compound; space group; functional; result
Al; -; rSCAN; "cell volume V 64.04 Å³; number of atoms in the cell 4; volume per atom 16.01 Å³"
CaNi3SiGe3O12; R-3; DFT-r2SCAN; "cell volume (hexagonal axes) 551.6 Å³; number of formula units Z 3"
PdLa3; Pnma; DFT-PBEsol; "cell volume V 482.5 Å³; number of formula units Z 4"
SnGe; Imm2; DFT-PBEsol; "unit-cell volume 456.8 Å³; number of atoms in the cell 16"
PtIrZr6; I4/mmm; DFT-r2SCAN; "volume of the conventional unit cell 328.0 Å³; number of atoms in the cell 16; volume per atom 20.50 Å³"
KCsH2; I41/amd; r2SCAN+rVV10; "conventional cell volume 432.0 Å³; number of atoms in the cell 16"
PdGd; Cmcm; LAK; "unit cell volume (8 atoms) 194.9 Å³; volume per atom 24.36 Å³"
HgCu2I4; P-42m; GFN1-xTB (tight binding); conventional cell volume (7 atoms) 238.2 Å³
monoclinic Ag2CO3; -; HSEsol; "volume of the conventional unit cell 149.4 Å³; number of formula units Z 2"
GeS; R3m; PET-OMat-S (machine-learned potential); "conventional cell volume (hexagonal axes, 6 atoms) 126.7 Å³; volume per atom 21.12 Å³"
In2NiTb; Cmcm; DFT-r2SCAN; unit-cell volume (16 atoms) 329.8 Å³
In3B2PAs4; Imm2; PET-OMat-S (machine-learned potential); "unit cell volume 438.0 Å³; number of formula units Z 2; volume per atom 21.90 Å³"
Au2Sr3Sb2; C2/m; r2SCAN+rVV10; "unit cell volume 418.3 Å³; number of formula units Z 2"
Be2ZnCdSe3Te; Pmm2; r2SCAN+D3(BJ); unit cell volume (8 atoms) 176.7 Å³
Sn3Ti2S7Se3; P3m1; HSE06+D3(BJ); "unit cell volume (15 atoms) 317.8 Å³; volume per atom 21.19 Å³"
HfSi2N4; I-42d; SevenNet-0 (machine-learned potential); "unit-cell volume (28 atoms) 297.5 Å³; volume per atom 10.63 Å³"
In2ZnS2Se2; P1; DFT-PBEsol; unit cell volume (7 atoms) 174.6 Å³
Te4O4Se3S; Cm; HSE06+D3(BJ); unit-cell volume (Z = 2) 449.0 Å³
Sn4Ni; Ccce; DFT-PBEsol; "unit cell volume 443.9 Å³; number of atoms in the cell 20"
Ag2Ba2SeTeF2; P4mm; PBEsol+D3(BJ); "unit cell volume 173.2 Å³; number of formula units Z 1"
ZnPb3Se4; Pm-3m; DFT-HSE06; "volume of the conventional unit cell (Z = 1) 217.2 Å³; volume per atom 27.15 Å³"
In2CuAg2; C2/m; DFT-PBEsol; "unit cell volume 180.6 Å³; number of atoms in the cell 10"
C16H12N2O8PtS4; P-1; r2SCAN+D3(BJ); unit cell volume (Z = 1) 478.5 Å³
B2Al2NP3; P3m1; DFT-PBEsol; "unit cell volume 106.5 Å³; number of atoms in the cell 8"